r2SCAN+rVV10 gives Pm$_{2}$InTe (Cmcm) (remark: 4f moments left out) a magnetic moment of 0.00 μB per formula unit.

r²SCAN predicts that SrMg4Ge3 (P4/mmm) has a total magnetic moment of 0.00 μB per formula unit.

LDA gives KMnFeAs$_{2}$ (Cmme) (remark: another spin order may be lower) a total spin moment of 2.47 μB/formula unit.

r²SCAN gives shandite Co$_{3}$Sn$_{2}$S$_{2}$ (remark: the magnetic order is undecided) a net moment of 1.00 μB per formula unit.

HSE gives Li$_{5}$Ni$_{3}$Sn$_{2}$O$_{10}$ (P1) a magnetic moment of 0.00 μB per formula unit.

r2SCAN+SOC predicts that Nb$_{3}$TaCo$_{4}$ (P4/mmm) (remark: another spin order may be lower) has a total magnetic moment of 7.31 μB per formula unit.

r2SCAN+rVV10 predicts that Rb$_{2}$HgBr$_{4}$ (Pbam) has a net magnetic moment of 0.00 μB per formula unit.

GGA-PBEsol gives ScRu$_{3}$Al$_{2}$ (Cmmm) a net moment of 0.00 μB/formula unit.

GGA-PBE gives beta1-Ni$_{3}$Si a magnetic moment per formula unit of 0.00 μB.

r2SCAN+rVV10 gives GdBi$_{3}$O$_{6}$ (P2$_{1}$/m) a total spin moment per formula unit of 0.00 μB.

r2SCAN+U+rVV10 gives WSeF2 (P2/m) a magnetic moment of 0.00 μB/formula unit.

r2SCAN+U gives Ni$_{2}$MoO$_{6}$ (P$\bar{1}$) a magnetic moment of 0.00 μB/formula unit.

GGA-PBEsol predicts that La$_{2}$Rh$_{4}$FeP$_{3}$ (P$\bar{4}$m2) (remark: another spin order may be lower) has a magnetic moment of 2.90 μB/formula unit.

r²SCAN gives Zr$_{3}$Mn$_{2}$ (C2/c) a total spin moment of 4.8 μB per formula unit.

HSE06+D3 predicts that CdAl$_{4}$As$_{4}$Se (R3m) has a net moment of 0.00 μB per formula unit.

r2SCAN+U+rVV10 predicts that tolbachite (CuCl2) (C2/m) has a net magnetic moment per formula unit of 0.00 μB.